Computed values

formula & space group & functional & remark & result \\
\hline
monoclinic Zr$_{2}$N$_{2}$AtI & C2/c, monoclinic & r²SCAN+D3(BJ) & - & cell volume (Z = 4) 595.8 Å³ \\
orthorhombic Sn$_{5}$MgO$_{6}$ & Pmm2, orthorhombic & r²SCAN+D3(BJ) & - & volume of the conventional unit cell 206.1 Å³; number of formula units Z 1 \\
In2Ga2As2SbP & Pm & GGA-PBEsol & - & unit cell volume 208.3 Å³; number of formula units Z 1 \\
β-antimony tetroxide & C2/c, monoclinic & r²SCAN+SOC & - & volume of the unit cell 309.1 Å³; number of atoms in the cell 24 \\
tetragonal RuTiO$_{4}$ & P$\bar{4}$2$_{1}$m, tetragonal & r²SCAN & - & conventional cell volume 125.7 Å³; number of formula units Z 2 \\
In4Ga3N7 & R3m & r²SCAN & - & unit cell volume (hexagonal axes, Z = 3) 578.1 Å³ \\
monoclinic Ag$_{5}$Cu$_{2}$ & C2/m, monoclinic & r²SCAN+rVV10 & - & cell volume V (14 atoms) 215.7 Å³; volume per atom 15.40 Å³ \\
tetragonal Cr$_{4}$CdCuO$_{8}$ & I$\bar{4}$m2, tetragonal & r²SCAN+U & - & conventional cell volume 302.7 Å³; number of atoms in the cell 28 \\
monoclinic ZrGe$_{2}$ (zirconium digermanide) & P2$_{1}$/m, monoclinic & r²SCAN & - & cell volume 109.5 Å³; number of atoms in the cell 6; volume per atom 18.25 Å³ \\
trigonal Fe$_{5}$Gd$_{2}$Si$_{8}$ & P$\bar{3}$m1, trigonal & PBE+U & - & cell volume V (15 atoms) 214.2 Å³ \\
tetragonal Zn$_{3}$Zr$_{4}$Ti & P4/mmm, tetragonal & r²SCAN-L & doubtful: it relaxed to a cell whose proportions differ from the given one's by over 8% & cell volume 151.7 Å³; number of formula units Z 1 \\
trigonal Hf$_{3}$C$_{2}$N & P$\bar{3}$m1, trigonal & LDA & - & conventional cell volume (6 atoms) 70.42 Å³ \\
hexagonal Ag$_{2}$Rb$_{2}$SeTe & P$\bar{6}$m2, hexagonal & MACE-MPA-0 (machine-learned potential) & - & conventional cell volume (6 atoms) 203.6 Å³ \\
trigonal SnGeTe$_{3}$ & P$\bar{3}$1m, trigonal & r²SCAN+rVV10 & - & unit cell volume 318.7 Å³; number of formula units Z 2; volume per atom 31.87 Å³ \\
orthorhombic AlVO$_{4}$ (aluminum vanadate) & Cmcm, orthorhombic & r²SCAN & - & unit-cell volume 257.8 Å³; number of formula units Z 4 \\
orthorhombic Rh$_{3}$TiMg$_{2}$ & Cmmm, orthorhombic & r²SCAN & - & unit cell volume (24 atoms) 350.9 Å³ \\
hexagonal SnAlRu$_{3}$Y & P$\bar{6}$m2, hexagonal & MACE-MPA-0 (machine-learned potential) & - & unit-cell volume 108.5 Å³; number of formula units Z 1; volume per atom 18.09 Å³ \\
monoclinic Sc$_{4}$La$_{2}$Sb$_{2}$S & Cm, monoclinic & MACE-MPA-0 (machine-learned potential) & - & unit cell volume 475.0 Å³; number of atoms in the cell 18 \\
kappa-Co3AlC & Pm-3m & WC & - & unit-cell volume (Z = 1) 50.52 Å³ \\
cubic perovskite cesium calcium chloride & Pm$\bar{3}$m, cubic & GGA-PBE & - & volume of the conventional unit cell (Z = 1) 163.3 Å³ \\
In & Cmcm & optB88-vdW & - & cell volume (4 atoms) 111.2 Å³ \\
rhombohedral BiSbSeTe$_{2}$ & R3m, rhombohedral & PBE+D3(BJ) & - & cell volume V (hexagonal axes, 15 atoms) 457.7 Å³; volume per atom 30.51 Å³ \\
triclinic Sn$_{8}$MnBa$_{15}$Te$_{24}$ & P1, triclinic & HSEsol & - & cell volume 1894 Å³; number of formula units Z 1; volume per atom 39.45 Å³ \\
1T-chromium ditelluride & - & r²SCAN & - & unit cell volume (Z = 1) 80.49 Å³; volume per atom 26.83 Å³ \\